W2Ti4C3S3 [C2/c]
functional: DFT-r2SCAN
principal component of the electric field gradient at the tungsten site: 9.21 ×10²¹ V/m²
W-site field-gradient asymmetry parameter: 0.04